Computed values

When hole transport in LaAg(CO₃)₂ (space group C2/c, monoclinic) is calculated with r²SCAN+SOC (remark: The holes are so heavy that they may hop rather than move in bands, which the calculation assumes), the Seebeck coefficient at room temperature and a carrier concentration of 1e+18 cm⁻³ is 826 μV/K, the Seebeck coefficient at room temperature and a carrier concentration of 1e+19 cm⁻³ is 628 μV/K, the Seebeck coefficient at room temperature and a carrier concentration of 1e+20 cm⁻³ is 429 μV/K and the Seebeck coefficient at room temperature and a carrier concentration of 1e+21 cm⁻³ is 228 μV/K. When antimony-121 Mössbauer spectra of BaPd₂Sb₂ (space group P2₁/m, monoclinic) is calculated with r²SCAN+rVV10, the average isomer shift relative to InSb is 0.17 mm/s. When CsLiPb₂Br₆ (space group R3, rhombohedral) is calculated with r²SCAN+rVV10 shifted to the HSE06 gap, the real part of the refractive index at 589 nm with the electric field perpendicular to c is 2.15 and the index of refraction for c-polarized light (589 nm) is 2.18. We ran r²SCAN+U on BaZnMnF₇ (space group P2₁/c, monoclinic) and found that its C11 is 80.7 GPa, its C12 is 49.7 GPa, its C13 is 44.0 GPa, its C22 is 106 GPa, its C23 is 43.4 GPa and its C33 is 110 GPa. When MoWTl₂O₈ (space group Immm, orthorhombic) is calculated with r2SCAN meta-GGA, the reflectivity R(λ = 589 nm) is 11.40 %, the refractive index at a wavelength of 589 nm is 1.909, the extinction coefficient at 589 nm is 0.395, the refractive index at a wavelength of 193 nm is 1.452 and the extinction coefficient at 193 nm is 0.993. We ran r²SCAN+SOC on electrons in the conduction band of Ti₃TeO₈ (space group P1, triclinic) and found that its maximum power factor divided by relaxation time at room temperature is 11 ×10¹⁰ W/(m K² s), its maximum power factor divided by relaxation time at 600 K is 16 ×10¹⁰ W/(m K² s) and its maximum power factor divided by relaxation time at 900 K is 17 ×10¹⁰ W/(m K² s). We ran r2SCAN meta-GGA on Mg₁₄CdZnO₁₆ (space group P4/mmm, tetragonal) (absolute temperature 600 K) and found that its κph is 7.8 W/(m K), its isotopically pure κph is 7.9 W/(m K), its phonon thermal conductivity for a grain size of 100 nm is 5.0 W/(m K), its lattice heat diffusivity is 2.0 mm²/s, its volumetric heat capacity at constant volume is 4.00 MJ/(m³ K) and its anharmonic linewidth/frequency (heat-capacity-weighted, %) is 3.3. We ran r²SCAN+rVV10 with HSE06 band edges on substitutional sulfur on the bromine site (S_Br) in PrOBr (praseodymium oxide bromide) (space group P4/nmm, tetragonal) (remark: 4f levels left out) and found that its charge-state transition level (3+/2+) under the CBM is 5.42 eV, its charge-state transition level (2+/+) referenced to the VBM is 0.84 eV, its charge-state transition level (2+/+) under the CBM is 4.69 eV, its charge-state transition level (+/0) referenced to the VBM is 1.36 eV and its donor ionization energy (+/0) is 4.16 eV. When LiTl₃Pa₂Se₆ (space group C2/m, monoclinic) is calculated with r²SCAN+rVV10, the average net Bader charge per Li atom is 0.91 e, the average net Bader charge per Tl atom is 0.56 e, the average net Bader charge per Pa atom is 2.07 e and the average net Bader charge per Se atom is -1.12 e. We ran HSE06@PBE on KNaTa2O6 (space group Amm2) (+1.5% biaxial strain in the (001) plane) and found that its calculated E_gap is 3.92 eV. We ran r2SCAN meta-GGA on Mg₃NiIr₂In₃ (space group P-62m, hexagonal) and found that its D(EF) is 0.40 per eV per atom. We ran DD-r²SCANH with spin-orbit coupling on In₃GaSeS₃ (space group Pm, monoclinic) and found that its smallest vertical gap relative to the band gap Eg, both from DD-r2SCANH is 0.43 eV.